r²SCAN predicts that A15 CoV3 has a hull distance of 0.0 meV atom⁻¹, an E_coh of 4.85 eV atom⁻¹, an electronic density of states at the Fermi level N(EF) of 0.50 per eV per atom, a bare Sommerfeld coefficient of 4.72 mJ/(mol K²) and a volumetric mass density of 7.15 g/cm3.
r²SCAN predicts that Y4FeZn [C2/c] has a hull distance of 109 meV atom⁻¹, an E_coh of 3.80 eV atom⁻¹, an electronic density of states at the Fermi level N(EF) of 0.67 per eV per atom, a bare Sommerfeld coefficient of 9.48 mJ/(mol K²) and a volumetric mass density of 5.05 g/cm3.